Calculated properties

r2SCAN predicts that tetragonal LaYAl₂O₆ [I4̄2m, no. 121] has a unit cell volume (Z = 2) of 210.2 Å³ and a volume per atom of 10.51 Å³.
optPBE-vdW gives hexagonal Ni₃Sn a unit cell volume (Z = 2) of 105.2 Å³ and a volume per atom of 13.15 Å³.
r2SCAN gives tetragonal Tl₅IF₈ [I4̄, no. 82] a unit cell volume (28 atoms) of 598.1 Å³.
EAM (force field) gives orthorhombic FeCuNi₅ [Imm2, no. 44] a unit cell volume (14 atoms) of 155.9 Å³ and a volume per atom of 11.14 Å³.
PBEsol gives orthorhombic Sr₆Mg₃Zn₂Cu [Cmmm, no. 65] a unit cell volume of 740.7 Å³, a number of formula units Z of 2 and a volume per atom of 30.86 Å³.
r2SCAN predicts that β-sulfuric anhydride has a unit cell volume of 222.7 Å³ and a number of formula units Z of 4.
PET-MAD-S 1.6 (machine-learned potential) predicts that orthorhombic Cs₂NF [Imm2, no. 44] has a unit cell volume of 215.1 Å³ and a number of atoms in the cell of 8.
r2SCAN+U gives triclinic CuCoMn₂O₆ [P1, no. 1] a unit cell volume of 96.70 Å³, a number of atoms in the cell of 10 and a volume per atom of 9.670 Å³.
r2SCAN+U predicts that monoclinic CsBa₇Cu₄(AsO₄)₇(SO₄) [Pm, no. 6] has a unit cell volume (52 atoms) of 911.0 Å³.
PET-MAD-S 1.6 (machine-learned potential) gives cubic perovskite calcium titanium oxide a unit cell volume (Z = 1) of 57.09 Å³.
r2SCAN predicts that tetragonal Zr₂NbGe₂ [P4/mbm, no. 127] has a unit cell volume of 185.0 Å³ and a number of formula units Z of 2.
PBE gives rhombohedral Ti₄C₃N [R3̄m, no. 166] a unit cell volume (hexagonal axes, 24 atoms) of 241.2 Å³.